{"compound": "ZrPdSi", "space_group": "Pnma, No. 62", "method": "GGA-PBE", "mass density [g/cm^3]": 7.53, "energy relative to competing phases [meV per atom]": -151, "cohesive energy (E_coh) [eV/atom]": 5.84, "density of states at the Fermi level [per eV per atom]": 0.09}